With r2SCAN, we obtain for hexagonal GaPdHf (P-62c) a plasma energy ħω_p along a of 0.97 eV and a Drude plasma energy ħω_p in the c direction of 2.9 eV. With r2SCAN, we obtain for cubic Ag7Pt (Fm-3m) a plasma frequency of 6.4 eV, a root mean square electron velocity on the Fermi surface of 1.14 ×10⁶ m/s, a ħω_ln of 12 meV, an Allen–Dynes root-mean-square phonon frequency ω2 of 14 meV, a λ⟨ω²⟩ of 18 meV² and an energy below which phonons contribute 50% of the EPC constant λ of 13 meV. With PBEsol + SOC, we obtain for orthorhombic WTi3 (Cmcm) a plasma frequency of 3.6 eV, a root mean square electron velocity on the Fermi surface of 0.23 ×10⁶ m/s, a spin-summed Fermi-level DOS of 1.59 per eV per atom, an electron-phonon coupling strength of 1.50, a λtr of 1.39 and a λtr-weighted median phonon energy of 13 meV. With r2SCAN, we obtain for tetragonal ScB4 (P4/mbm) a plasma frequency of 3.3 eV, a root mean square electron velocity on the Fermi surface of 0.58 ×10⁶ m/s, a spin-summed Fermi-level DOS of 0.12 per eV per atom, an electron-phonon coupling strength of 0.35, a λtr of 0.37 and a λtr-weighted median phonon energy of 20 meV. Calculations on tetragonal Ga2Au2Sr (P4/nmm) with r2SCAN yield a plasma frequency of 5.2 eV, a root mean square electron velocity on the Fermi surface of 0.75 ×10⁶ m/s, a spin-summed Fermi-level DOS of 0.40 per eV per atom, an electron-phonon coupling strength of 0.66, a λtr of 0.67 and a λtr-weighted median phonon energy of 6.1 meV. With r2SCAN, we obtain for tetragonal AlGa4Rh (I4/mcm) a plasma frequency of 4.1 eV, a root mean square electron velocity on the Fermi surface of 0.52 ×10⁶ m/s, a ħω_ln of 13 meV, an Allen–Dynes root-mean-square phonon frequency ω2 of 16 meV, a λ⟨ω²⟩ of 220 meV² and an energy below which phonons contribute 50% of the EPC constant λ of 14 meV. Calculations on tetragonal AlGa2Ta (I-4m2) with r2SCAN yield a plasma frequency of 2.2 eV, a root mean square electron velocity on the Fermi surface of 0.41 ×10⁶ m/s, a spin-summed Fermi-level DOS of 0.16 per eV per atom, an electron-phonon coupling strength of 0.12, a λtr of 0.12 and a λtr-weighted median phonon energy of 21 meV. With PBEsol + SOC, we obtain for Sc2SiTe (R-3m) a plasma energy ħω_p along a of 3.0 eV and a Drude plasma energy ħω_p in the c direction of 2.6 eV. With PBEsol + SOC, we obtain for hexagonal SnHgSr (P63mc) a plasma frequency of 1.6 eV, a root mean square electron velocity on the Fermi surface of 0.46 ×10⁶ m/s, a ħω_ln of 7.9 meV, an Allen–Dynes root-mean-square phonon frequency ω2 of 10 meV, a λ⟨ω²⟩ of 18 meV² and an energy below which phonons contribute 50% of the EPC constant λ of 8.0 meV. Calculations on tetragonal RhRu4Ti5 (P4/mmm) with r2SCAN yield a plasma frequency of 3.9 eV, a root mean square electron velocity on the Fermi surface of 0.46 ×10⁶ m/s, a spin-summed Fermi-level DOS of 0.40 per eV per atom, an electron-phonon coupling strength of 0.33, a λtr of 0.35 and a λtr-weighted median phonon energy of 22 meV. With r2SCAN, we obtain for rock-salt scandium monobismuthide a plasma frequency of 2.5 eV, a root mean square electron velocity on the Fermi surface of 0.65 ×10⁶ m/s, a ħω_ln of 15 meV, an Allen–Dynes root-mean-square phonon frequency ω2 of 19 meV, a λ⟨ω²⟩ of 35 meV² and an energy below which phonons contribute 50% of the EPC constant λ of 22 meV. With r2SCAN, we obtain for hexagonal PdHfAs (P-62m) a plasma frequency of 2.7 eV, a root mean square electron velocity on the Fermi surface of 0.31 ×10⁶ m/s, a ħω_ln of 9.9 meV, an Allen–Dynes root-mean-square phonon frequency ω2 of 12 meV, a λ⟨ω²⟩ of 120 meV² and an energy below which phonons contribute 50% of the EPC constant λ of 9.1 meV.